Computed values

r2SCAN+rVV10 predicts that Al2O3-SiO2 glass (42.9 mol% Al2O3, balance SiO2) (remark: a learned potential made the glass) has a vibrational contribution to the entropy at room temperature of 1.62 k_B per atom and a zero-point energy of 97.0 meV atom⁻¹.
r2SCAN predicts that Ca3Au4Al4 [I-43m] has an energy above hull (E_hull) of 52 meV atom⁻¹, a cohesive energy (E_coh) of 3.80 eV per atom, a DOS(E_F) of 0.67 per eV per atom, a band-structure Sommerfeld coefficient γ_band of 17.3 mJ/(mol K²), a theoretical density of 6.98 g/cm³ and a SOC-corrected formation energy of -0.713 eV per atom.
r2SCAN predicts that Ca2ScRh5Si2 [P4/mbm] has an energy above hull (E_hull) of 23 meV atom⁻¹, a cohesive energy (E_coh) of 5.36 eV per atom, a DOS(E_F) of 0.34 per eV per atom, a band-structure Sommerfeld coefficient γ_band of 7.9 mJ/(mol K²) and a theoretical density of 6.97 g/cm³.
r2SCAN+U gives PdCoAgO4 [Imma] a constant-volume heat capacity at 50 K of 20.3 J/(mol K), a constant-volume heat capacity at 100 K of 46.9 J/(mol K), a constant-volume heat capacity at 200 K of 97.3 J/(mol K), a constant-volume heat capacity at 298 K of 128.8 J/(mol K), a constant-volume heat capacity at 600 K of 160.3 J/(mol K) and a constant-volume heat capacity at 1000 K of 169.4 J/(mol K).
r2SCAN gives V2MoMn3 [P4/mmm] an energy above hull (E_hull) of 88 meV atom⁻¹, a cohesive energy (E_coh) of 4.18 eV per atom, a DOS(E_F) of 0.81 per eV per atom, a band-structure Sommerfeld coefficient γ_band of 11.52 mJ/(mol K²) and a theoretical density of 7.44 g/cm³.
r2SCAN predicts that Ni3Ca2Ba2C5 [C2/m] has an energy above hull (E_hull) of 9 meV atom⁻¹, a cohesive energy (E_coh) of 5.23 eV per atom, a DOS(E_F) of 0.16 per eV per atom, a band-structure Sommerfeld coefficient γ_band of 4.6 mJ/(mol K²) and a theoretical density of 4.55 g/cm³.
PBEsol+DMFT predicts that Cr2C [I4/mcm] has a Sommerfeld coefficient γ of 7.815 mJ/(mol K²).
PBEsol+DMFT predicts that Pt2NbSSe5 [P3m1] has a Sommerfeld coefficient γ of 11.412 mJ/(mol K²).
r2SCAN predicts that PdNiHf [Amm2] has an energy above hull (E_hull) of 96 meV atom⁻¹, a cohesive energy (E_coh) of 5.61 eV per atom, a DOS(E_F) of 0.43 per eV per atom, a band-structure Sommerfeld coefficient γ_band of 3.06 mJ/(mol K²), a theoretical density of 12.42 g/cm³ and a SOC-corrected formation energy of -0.578 eV per atom.
r2SCAN+U predicts that CoCuF7 [Imma] has a constant-volume heat capacity at 50 K of 32.4 J/(mol K), a constant-volume heat capacity at 100 K of 83.7 J/(mol K), a constant-volume heat capacity at 200 K of 150.3 J/(mol K), a constant-volume heat capacity at 298 K of 181.8 J/(mol K), a constant-volume heat capacity at 600 K of 211.5 J/(mol K) and a constant-volume heat capacity at 1000 K of 219.6 J/(mol K).
r2SCAN predicts that Sm2C3N6 [C2/m] has a lattice vibrational entropy at 50 K of 14 J/(mol K), a lattice vibrational entropy at 100 K of 52 J/(mol K), a lattice vibrational entropy at 200 K of 132 J/(mol K), a lattice vibrational entropy at 298 K of 198 J/(mol K), a lattice vibrational entropy at 600 K of 341 J/(mol K) and a lattice vibrational entropy at 1000 K of 463 J/(mol K).
r2SCAN predicts that Pt6Co5Mn [P2/m] has an energy above hull (E_hull) of 32 meV atom⁻¹, a cohesive energy (E_coh) of 5.30 eV per atom, a DOS(E_F) of 0.61 per eV per atom, a band-structure Sommerfeld coefficient γ_band of 17.3 mJ/(mol K²), a theoretical density of 15.38 g/cm³ and a SOC-corrected formation energy of -0.211 eV per atom.
PBEsol+DMFT gives Sc5Ni [C2/m] (at 4 GPa) a Sommerfeld coefficient γ of 19.560 mJ/(mol K²).
r2SCAN predicts that CaYCu2Si2 [P-3m1] has an energy above hull (E_hull) of 0.0 meV atom⁻¹, a cohesive energy (E_coh) of 4.48 eV per atom, a DOS(E_F) of 0.25 per eV per atom, a band-structure Sommerfeld coefficient γ_band of 3.60 mJ/(mol K²) and a theoretical density of 4.46 g/cm³.
r2SCAN predicts that aluminum selenite (Al2(SeO3)3) [P63/m] has a lattice vibrational entropy at 50 K of 15 J/(mol K), a lattice vibrational entropy at 100 K of 57 J/(mol K), a lattice vibrational entropy at 200 K of 155 J/(mol K), a lattice vibrational entropy at 298 K of 244 J/(mol K), a lattice vibrational entropy at 600 K of 442 J/(mol K) and a lattice vibrational entropy at 1000 K of 609 J/(mol K).
PBEsol+DMFT predicts that Al2Zn4TiHf [P-6m2] has a Sommerfeld coefficient γ of 18.064 mJ/(mol K²).
r2SCAN predicts that NaNd3GeS7 [P63] has a lattice vibrational entropy at 50 K of 34 J/(mol K), a lattice vibrational entropy at 100 K of 113 J/(mol K), a lattice vibrational entropy at 200 K of 258 J/(mol K), a lattice vibrational entropy at 298 K of 362 J/(mol K), a lattice vibrational entropy at 600 K of 562 J/(mol K) and a lattice vibrational entropy at 1000 K of 712 J/(mol K).
PBEsol+DMFT predicts that ScIrCo4 [F-43m] has a Sommerfeld coefficient γ of 107.58 mJ/(mol K²).
r2SCAN+rVV10 predicts that GaBa2SbO [P21/m] has a constant-volume heat capacity at 50 K of 56.0 J/(mol K), a constant-volume heat capacity at 100 K of 89.5 J/(mol K), a constant-volume heat capacity at 200 K of 110.5 J/(mol K), a constant-volume heat capacity at 298 K of 117.5 J/(mol K), a constant-volume heat capacity at 600 K of 122.5 J/(mol K) and a constant-volume heat capacity at 1000 K of 124.0 J/(mol K).
r2SCAN gives Mn9YSi4 [I4/mcm] an energy above hull (E_hull) of 61 meV atom⁻¹, a cohesive energy (E_coh) of 4.04 eV per atom, a DOS(E_F) of 0.57 per eV per atom, a band-structure Sommerfeld coefficient γ_band of 18.9 mJ/(mol K²) and a theoretical density of 5.90 g/cm³.
PBEsol+DMFT predicts that Mn5Fe [P4/mmm] (lattice fixed to that of FeNi5) has a Sommerfeld coefficient γ of 44.430 mJ/(mol K²).
PBEsol+DMFT predicts that TiSc2N3 [I4/mmm] has a Sommerfeld coefficient γ of 3.552 mJ/(mol K²).
r2SCAN predicts that ZrBa2O3 [Immm] has an energy above hull (E_hull) of 121 meV atom⁻¹, a cohesive energy (E_coh) of 5.92 eV per atom, a DOS(E_F) of 0.12 per eV per atom, a band-structure Sommerfeld coefficient γ_band of 1.74 mJ/(mol K²) and a theoretical density of 5.97 g/cm³.
r2SCAN gives AlZr4N2 [Cmcm] an energy above hull (E_hull) of 53 meV atom⁻¹, a cohesive energy (E_coh) of 6.42 eV per atom, a DOS(E_F) of 0.37 per eV per atom, a band-structure Sommerfeld coefficient γ_band of 6.16 mJ/(mol K²) and a theoretical density of 6.29 g/cm³.
PET-MAD, harmonic, at constant volume, on a structure that the potential relaxed and DFT didn't predicts that Au5Ru3 [Pmmn] has a harmonic heat capacity at 298 K by a learned potential of 192.8 J/(mol K).
r2SCAN gives Fe3Sr2O3S2 [Pbam] a lattice vibrational entropy at 50 K of 24 J/(mol K), a lattice vibrational entropy at 100 K of 84 J/(mol K), a lattice vibrational entropy at 200 K of 197 J/(mol K), a lattice vibrational entropy at 298 K of 281 J/(mol K), a lattice vibrational entropy at 600 K of 444 J/(mol K) and a lattice vibrational entropy at 1000 K of 568 J/(mol K).
PBEsol+DMFT gives VTaB4 [P6/mmm] a Sommerfeld coefficient γ of 6.924 mJ/(mol K²).
PBEsol+DMFT gives BiNiRhSrSb [P4/nmm] a Sommerfeld coefficient γ of 8.855 mJ/(mol K²).
PBEsol+DMFT gives Ta2TiCN2 [P-3m1] a Sommerfeld coefficient γ of 6.138 mJ/(mol K²).
r2SCAN gives AlHf4Ge7 [I-4m2] an energy above hull (E_hull) of 0.0 meV atom⁻¹, a cohesive energy (E_coh) of 5.19 eV per atom, a DOS(E_F) of 0.20 per eV per atom, a band-structure Sommerfeld coefficient γ_band of 5.6 mJ/(mol K²), a theoretical density of 9.79 g/cm³ and a SOC-corrected formation energy of -0.503 eV per atom.
r2SCAN predicts that MgB2GeO6 [R-3] has a wavenumber of the lowest-lying optical phonon at the Brillouin zone centre (negative if imaginary) of 275.4 cm^-1, a mean linear expansion coefficient α at room temperature of 6.625 10⁻⁶/K, a Grüneisen γ(300 K) of 1.152, a Cp (300 K) of 148.1 J/(mol K) and an entropy at 298.15 K of 110.4 J/(mol K).
r2SCAN predicts that Al3Au4MgSr2 [P-4m2] has an energy above hull (E_hull) of 12 meV atom⁻¹, a cohesive energy (E_coh) of 3.66 eV per atom, a DOS(E_F) of 0.54 per eV per atom, a band-structure Sommerfeld coefficient γ_band of 12.7 mJ/(mol K²), a theoretical density of 8.11 g/cm³ and a SOC-corrected formation energy of -0.704 eV per atom.